BiAuCaBa (F-43m) by r²SCAN shifted to the HSE06 gap + spin-orbit coupling => refractive index at long wavelengths 5.23, electronic permittivity 27.3, refractive index at 589 nm 3.09, onset of direct absorption at 1 per μm 0.65 eV, calculated onset above band gap 0.18 eV, onset of direct absorption at 10 per μm 0.80 eV
PtSn2Zr2S10 (P-3m1) by rVV10 => elastic constant C33 38.05 GPa, elastic constant C44 11.09 GPa, Poisson's ratio (Hill average) 0.247
Ag3NaO2 (Ibam) by r²SCAN => nearest neighbours (Ag–O) 2.10 Å, nearest neighbours (Na–O) 2.28 Å
SnPb3Se2Te2 (Cmmm) by LDA (remark: doubtful: it includes the strain energy of another functional's geometry) => energy of formation -0.43 eV/atom
VBeK2Se4 (Fddd) by r²SCAN+rVV10 => volume 26.8 Å³/atom
ZrHf2S (Cmcm) by r²SCAN => energy of formation -0.83 eV/atom
K2OHBr (P21/m) by r²SCAN => rms displacement at 298 K (K, a) 0.171 Å, rms displacement at 298 K (K, b) 0.148 Å, rms displacement at 298 K (K, c) 0.149 Å, rms displacement at 298 K (O, a) 0.160 Å, rms displacement at 298 K (O, b) 0.142 Å, rms displacement at 298 K (O, c) 0.162 Å
Zr15GeO32 (I-42m), neutral V(O) by r²SCAN => change of the net moment by a vacancy 0.00 μB
YLiFr2I6 (Fm-3m) by r²SCAN+rVV10 => energy above hull 0.0 meV/atom, density 5.13 g/cm³, formation energy with spin-orbit coupling -1.642 eV/atom
K3GdNb2O8 (P-3m1) by r²SCAN => magnetisation 0.33 T
Na2NpCl5 (Cmcm) by r²SCAN+rVV10 => electron density of states mass 12 m_e, effective density of conduction states at 300 K 1.1e+21 per cm³, distance to the next conduction band of its spin 0.00 eV, distance to the conduction bottom of the other spin 0.79 eV, hole mass 36 m_e, hole density of states mass 16 m_e
ZnPt5Ni4 (P4/mmm) by r²SCAN => permittivity at 633 nm (ε1) -11, permittivity at 633 nm (ε2) 21
TlTiO5P (Pnna) by r²SCAN => distance to the next valence band 0.04 eV
diamond-cubic Ge, (O(i) + Bi(Ge)) complex by HSE06 (remark: the host may rearrange around Bi_Ge–O_i(-1)) => metastable transition level above valence band (0/-1) 0.36 eV, metastable transition level below conduction band (0/-1) 0.39 eV
W2Ba3O9 (R-3c) by TASK => calculated band gap 4.41 eV
orthorhombic TiBaO3 by r²SCAN => rms displacement along one axis (O, 0 K) 5.6 pm, rms displacement along one axis (O, 300 K) 7.7 pm, rms displacement along one axis (Ti, 0 K) 3.9 pm, rms displacement along one axis (Ti, 300 K) 6.6 pm, rms displacement along one axis (Ba, 0 K) 3.3 pm, rms displacement along one axis (Ba, 300 K) 6.9 pm
AlNiGd3S7 (P63) by r²SCAN => electron mass (in the ab plane) 8.7 m_e, electron mass (along c) 5.3 m_e
GaZnScHf (I-4m2), at the lattice parameters of HfTiZnGa by r²SCAN => lowest optical phonon at the zone centre (negative if imaginary) 154.5 cm⁻¹
MnP4O12 (Pbcn) by HSE06 => calculated band gap 3.10 eV
Ru2Sr2BP2 (C2/m) by r²SCAN => interband ε2 (0.5 eV) 15, interband ε2 (0.75 eV) 12, interband ε2 (1 eV) 12, interband ε2 (1.25 eV) 13, interband ε2 (1.5 eV) 13, interband ε2 (2 eV) 11
B3N2P (Imm2), (100) plane strained biaxially by +3.6%, remaining dimensions unchanged by GFN1-xTB (tight binding) => lowest optical phonon at the zone centre (negative if imaginary) 348.3 cm⁻¹
In2Au3Ag2 (C2/m) by r²SCAN => field gradient Vzz (Ag) -2.67 ×10²¹ V/m², field gradient's asymmetry (Ag) 0.49, field gradient Vzz (In) 3.23 ×10²¹ V/m², field gradient's asymmetry (In) 0.13, quadrupole coupling size (In) 60.2 MHz, highest NQR line (In) 10.0 MHz
NiMo4V5 (P4/mmm) by r²SCAN + spin-orbit coupling => spin magnetisation 0.12 T
CoIrSc2 (Fm-3m) by mBEEF (remark: doubtful: it includes the strain energy of another functional's geometry) => energy of formation -0.77 eV/atom